Computed values

Compound  Space group  Method  Debye characteristic temperature from elastic data [K]
BAl3As2P2  Pm  SevenNet-0 (machine-learned potential)  404.0